Computed values

Cu3 O1 P1 Se3 (#8) was studied in DFT (r2SCAN), where its total magnetic moment equals 0.00 μB/formula unit.

Within r2SCAN+rVV10, the zirconium tungsten oxide ZrW₄O₁₂ (#139) is found to have a total magnetic moment of 0.00 μB/formula unit.